Simulation summary

crystal; space group; system; theory; result
orthorhombic Ba3Rh4Sb4; Immm, No. 71; -; r2SCAN+rVV10; theoretical density 7.65 g/cm^3
full-Heusler YPd2Bi; -; -; DFT-r2SCAN; "optical dielectric constant (real part, 633 nm) -12; optical dielectric constant (imaginary part, 633 nm) 17"
LiPbSb; P4/nmm; -; r2SCAN+rVV10; "mean Li Bader volume 3.9 Å³; mean Pb Bader volume 30.8 Å³; mean Sb Bader volume 41.8 Å³"
hexagonal La3ZnGaSe7; P63, No. 173; V_Zn defect; r2SCAN+rVV10 with HSE06 band edges; "(+2/+1) defect level above the top of the valence band 0.09 eV; (+2/+1) defect level below the bottom of the conduction band 2.37 eV; (+1/0) defect level above the top of the valence band 0.22 eV; (+1/0) defect level below the bottom of the conduction band 2.24 eV; (-1/-2) defect level above the top of the valence band 0.54 eV; (-1/-2) defect level below the bottom of the conduction band 1.91 eV"
KNaFeO3; C2/c; -; DFT-HSE06; computed energy band gap 2.43 eV
monoclinic PtSiO3; C2/m, No. 12; -; SCAN+rVV10; formation enthalpy -1.79 eV per atom
monoclinic Na3NpSb2Se6; C2/m, No. 12; -; r2SCAN+rVV10; formation enthalpy -1.06 eV per atom
tetragonal MgGa2SiAs4; I-42m, No. 121; 600 K; DFT-r2SCAN; "κL 9.5 W/(m·K); phonon thermal conductivity of the isotopically pure crystal 9.5 W/(m·K); lattice contribution to the thermal conductivity with 100 nm grains 4.7 W/(m·K); thermal diffusivity α (lattice only) 5.4 mm²/s; constant-volume heat capacity 1.75 MJ/(m³ K); anharmonic phonon linewidth as a percentage of phonon frequency (weighted by heat capacity) 1.3"